Computed values

compound	space group	theory	result
C₉H₇FO₄	P1̄	r2SCAN+rVV10	unit cell volume 396.1 Å³; number of atoms in the cell 42
fluorite CdF₂	Fm3̄m	PET-OMat-S (machine-learned potential)	unit cell volume (Z = 4) 165.6 Å³; volume per atom 13.80 Å³